PET-MAD-S 1.6 (machine-learned potential) predicts that ZrNbAl (space group P4/nmm) has a stiffness matrix element C11 of 107.0 GPa, a stiffness matrix element C12 of 151.0 GPa, a stiffness matrix element C13 of 67.01 GPa, a stiffness matrix element C33 of 213.0 GPa, a stiffness matrix element C44 of 42.95 GPa and a largest normal-mode wavenumber at the simulation cell's Brillouin-zone center of 306.9 1/cm.
DFT-r2SCAN predicts that orthorhombic KCN (space group Pmmn, no. 59) (remark: in the model cell's axes, which needn't be the real crystal's) has a stiffness matrix element C11 of 27.7 GPa, a stiffness matrix element C12 of 3.8 GPa, a stiffness matrix element C13 of 20.2 GPa, a stiffness matrix element C33 of 40.0 GPa, a stiffness matrix element C44 of 2.9 GPa and a stiffness matrix element C66 of 4.6 GPa.
revPBE+D3 predicts that Re<sub>3</sub>B (space group Cmcm, no. 63) (remark: from a calculation that gave no moduli) has a stiffness matrix element C11 of 634 GPa, a stiffness matrix element C12 of 278 GPa, a stiffness matrix element C13 of 273 GPa, a stiffness matrix element C33 of 605 GPa, a stiffness matrix element C44 of -36.7 GPa and a stiffness matrix element C66 of 254 GPa.
HSE06+D3 predicts that Mg<sub>7</sub>Si<sub>4</sub>O<sub>14</sub>(OH)<sub>2</sub> (space group C2, no. 5) (remark: in the model cell's axes, which needn't be the real crystal's) has a stiffness matrix element C11 of 280 GPa, a stiffness matrix element C12 of 72.7 GPa, a stiffness matrix element C13 of 95.8 GPa, a stiffness matrix element C33 of 303 GPa, a stiffness matrix element C44 of 97.6 GPa and a stiffness matrix element C66 of 91.6 GPa.
PET-OMat-S (machine-learned potential) gives NaBaCdAs (space group P4/nmm, no. 129) (same cell size and shape as NaBaCdSb) a stiffness matrix element C11 of 0.73 GPa, a stiffness matrix element C12 of 36.38 GPa, a stiffness matrix element C13 of 6.53 GPa, a stiffness matrix element C33 of 14.97 GPa and a stiffness matrix element C44 of 2.63 GPa.
DFT-HSE06 predicts that FeNiSi (space group P6<sub>3</sub>/mmc, no. 194) (remark: doubtful) has a stiffness matrix element C11 of -111.1 GPa, a stiffness matrix element C12 of 534.7 GPa, a stiffness matrix element C13 of 87.07 GPa, a stiffness matrix element C33 of 338.0 GPa and a stiffness matrix element C44 of -18.57 GPa.